Q: What does r2SCAN+rVV10 give for Cs2Pt3S6U [Fmmm]?
A: The B/G is 2.10, the longitudinal sound velocity is 2.88 km/s, the shear sound velocity is 1.55 km/s, the average sound velocity is 1.73 km/s, the Debye temperature T$_{D}$ is 174 K and the lower limit of lattice thermal conductivity is 0.38 W/m·K.

Q: What does r2SCAN meta-GGA give for Y3Ni4P4 [Immm]?
A: The Y 4d projected DOS at the Fermi level (states/eV per Y atom) is 0.49, the Ni 3d projected DOS at the Fermi level (states/eV per Ni atom) is 0.45 and the P 3p projected DOS at the Fermi level (states/eV per P atom) is 0.16.

Q: What does r2SCAN meta-GGA give for Sc$_{2}$MgZrC [P4/mmm, #123]?
A: The real relative permittivity (n² − k²) at 633 nm is 7.8 and the Im(ε) at 633 nm is 16.

Q: What does r2SCAN meta-GGA give for Si$_{6}$B$_{7}$P$_{7}$H$_{36}$ [C2, #5]?
A: The mean atomic volume is 48.7 A^3/atom.

Q: What does r2SCAN meta-GGA give for triclinic NbS$_{3}$?
A: The high-frequency dielectric constant ε$_{∞}$ (r2SCAN) is 9.46.

Task: estimate the HSE06 hybrid DFT result for BeHg4Se5 [I-4].
Answer: lowest zone-center optical phonon frequency (negative if imaginary) 27.99 cm⁻¹

Task: estimate the r2SCAN meta-GGA result for Y5Zn [C2/m].
Answer: stiffness coefficient c$_{11}$ 78.7 GPa, stiffness coefficient c$_{12}$ 27.4 GPa, stiffness coefficient c$_{13}$ 19.3 GPa, stiffness coefficient c$_{22}$ 87.2 GPa, stiffness coefficient c$_{23}$ 29.4 GPa and stiffness coefficient c$_{33}$ 70.9 GPa

Q: What does r2SCAN+rVV10 give for Zn$_{2}$MnTe$_{3}$ [Cc, #9]?
A: The conduction-band effective mass is 1.40 m₀.

Task: estimate the r2SCAN meta-GGA result for TiVAl [C2/m].
Answer: shear modulus μ 71.0 GPa, modulus of elasticity in tension 178 GPa, Poisson's ratio ν 0.25, density ρ 4.44 g/cm³, bulk modulus 120 GPa and Ranganathan–Ostoja-Starzewski anisotropy index 1.6

Task: estimate the r2SCAN meta-GGA result for the (010) facet of Ag$_{2}$Cu(SO$_{4}$)F$_{2}$ [Cm, #8].
Answer: surface energy γ 0.31 J/m²

Q: What does r2SCAN meta-GGA give for LaCrSe$_{3}$ [Pnma, #62]?
A: The mean La on-site force constant is 94 N/m, the mean Cr on-site force constant is 152 N/m and the mean Se on-site force constant is 106 N/m.

Task: estimate the r2SCAN meta-GGA result for the (111) facet of ScSn [Cmcm, #63].
Answer: workfunction 4.24 eV

Task: estimate the r2SCAN+rVV10 result for BeSiN$_{2}$(010) on top of PbBr$_{2}$(100).
Answer: work of separation W$_{sep}$ 0.55 J/m², minimum atom–atom distance between film and substrate 2.36 Å and interfacial dipole shift -0.14 eV

Task: estimate the r2SCAN meta-GGA result for In2AlN3 [Cmc21].
Answer: ⟨V$_{Bader}$⟩(In) 14.8 Å3, ⟨V$_{Bader}$⟩(Al) 3.9 Å3 and ⟨V$_{Bader}$⟩(N) 16.0 Å3

Task: estimate the r2SCAN meta-GGA result for ordered Ga$_{0.875}$Al$_{0.125}$P [F$\bar{4}$3m, #216] (remark: signs depend on the cell's orientation).
Answer: electronic contribution to the electro-optic coefficient r41 1.85 pm/V

Q: What does DFT (PBEsol) give for KCs$_{2}$BP$_{2}$ [I4/mmm, #139]?
A: The lowest zone-center optical phonon frequency (negative if imaginary) is -59.01 cm⁻¹.

Task: estimate the r2SCAN meta-GGA result for YRuAl$_{5}$ [P4/mmm, #123].
Answer: calculated band gap 0.00 eV

Q: What does r2SCAN meta-GGA give for La2PtSn4 [Amm2]?
A: The imaginary part of the interband dielectric function at 0.5 eV is 41, the imaginary part of the interband dielectric function at 0.75 eV is 24, the imaginary part of the interband dielectric function at 1 eV is 21, the imaginary part of the interband dielectric function at 1.25 eV is 19, the imaginary part of the interband dielectric function at 1.5 eV is 22 and the imaginary part of the interband dielectric function at 2 eV is 22.

Q: What does DFT (PBEsol) give for Pd$_{4}$AuSn [C2/m, #12]?
A: The lowest zone-center optical phonon frequency (negative if imaginary) is 97.96 cm⁻¹.

Task: estimate the r2SCAN+rVV10 with HSE06 band edges result for a vacancy on the tellurium sublattice (V$_{\mathrm{Te}}$) in Cu$_{3}$InTiTe$_{4}$ [P2$_{1}$/m, #11] (crystallographic site 2e, x/a = 0.53, y/b = 0.25, z/c = 0.53) (remark: By its imaginary polar vibration the perfect crystal would distort at 0 K, and these numbers are for the undistorted form).
Answer: (+/0) charge transition level above the VBM 0.82 eV and (+/0) charge transition level below the CBM 0.13 eV

Q: What does r2SCAN meta-GGA give for the (001) facet of ErCoSi [Pnma, #62] (top layer Er, then Si)?
A: The surface energy γ is 1.86 J/m².

Task: estimate the r2SCAN meta-GGA result for Y$_{3}$AgAl$_{8}$ [R3m, #160].
Answer: Y 4d projected DOS at the Fermi level (states/eV per Y atom) 0.90, Ag 4d projected DOS at the Fermi level (states/eV per Ag atom) 0.079 and Al 3p projected DOS at the Fermi level (states/eV per Al atom) 0.29

Q: What does r2SCAN meta-GGA give for Mg$_{4}$Bi$_{2}$AsPO$_{12}$ [Amm2, #38]?
A: The highest Γ-point phonon frequency of the simulation cell is 1109 cm⁻¹.

Task: estimate the LDA (VWN) result for YNi2 [Fd-3m] (on the lattice of CmNi2).
Answer: magnetic moment 0.00 μB per atom

Task: estimate the DD-RSH-CAM result for S incorporated on the O sublattice in BaZnTe2O7 [Ama2] (direct coordinates 0.01 0.14 0.69, Wyckoff symbol 8c).
Answer: (2+/0) charge transition level above the VBM 2.25 eV and (2+/0) charge transition level below the CBM 2.94 eV

Q: What does r2SCAN meta-GGA give for ScAgCuIn [F$\bar{4}$3m, #216] ((001)-plane biaxial strain: -1%)?
A: The mean atomic volume is 17.6 A^3/atom.

Task: estimate the PET-MAD-S 1.6 (machine-learned potential) result for VNb2W3 [P4/mmm].
Answer: mean atomic volume 16.2 A^3/atom

Task: estimate the HSE06 with spin–orbit coupling result for Li$_{2}$BaMg$_{2}$Ge$_{2}$ [R$\bar{3}$m, #166].
Answer: undoped electrical conductivity over relaxation time along the a axis at 300 K 4.4 ×10¹⁸ per Ω m s, undoped electrical conductivity over relaxation time along the a axis at 600 K 8.4 ×10¹⁸ per Ω m s, undoped electrical conductivity over relaxation time along the a axis at 900 K 13 ×10¹⁸ per Ω m s, undoped conductivity σ along lattice vector c divided by scattering time τ at 300 K 4.7 ×10¹⁸ per Ω m s, undoped conductivity σ along lattice vector c divided by scattering time τ at 600 K 8.6 ×10¹⁸ per Ω m s and undoped conductivity σ along lattice vector c divided by scattering time τ at 900 K 13 ×10¹⁸ per Ω m s

Task: estimate the r2SCAN with spin–orbit coupling result for n-type conduction in chalcopyrite ZnSiAs$_{2}$.
Answer: Seebeck coefficient S at T = 600 K and doping concentration 1e+18 cm⁻³ -606 uV/K, Seebeck coefficient S at T = 600 K and doping concentration 1e+19 cm⁻³ -409 uV/K, Seebeck coefficient S at T = 600 K and doping concentration 1e+20 cm⁻³ -224 uV/K and Seebeck coefficient S at T = 600 K and doping concentration 1e+21 cm⁻³ -95 uV/K

Task: estimate the r2SCAN+rVV10 result for AgAlTeSe [Cc, #9] (T/K = 300).
Answer: phonon frequency at 50% of cumulative κ$_{lat}$ (grain size 100 nm) 35 cm⁻¹ and phonon frequency at 90% of cumulative κ$_{lat}$ (grain size 100 nm) 116 cm⁻¹

Q: What does r2SCAN meta-GGA give for Ta5W4Zn [P4/mmm]?
A: The reflectance at 450 nm is 50 %, the reflectance at 550 nm is 55 %, the reflectance at 633 nm is 56 % and the reflectance at 650 nm is 57 %.

Task: estimate the r2SCAN+rVV10 result for Ge$_{2}$As$_{2}$Te$_{5}$(0001) on top of TlI(010).
Answer: work of separation W$_{sep}$ 0.33 J/m², minimum atom–atom distance between film and substrate 3.65 Å and interfacial dipole shift 0.07 eV